orthorhombic RuSb2(101)/cubic Sc2O3(100) junction by r²SCAN+rVV10 -> W_sep 1.17 J/m², shortest interatomic distance across the interface 2.10 angstrom, dipole-induced potential shift at the interface 1.82 eV
C18H14O2Se2 (space group P-1, triclinic), +3% biaxial strain in the (001) plane, other dimensions held by AK13 -> mh* (harmonic average over directions) 2.881 m_e